First-principles data

TiMnSi (space group P-62m) / r²SCAN / DOS at the Fermi level 0.44 per eV per atom
Zr2Rh5Ge (space group Pbam) / r²SCAN / DOS at the Fermi level 0.45 per eV per atom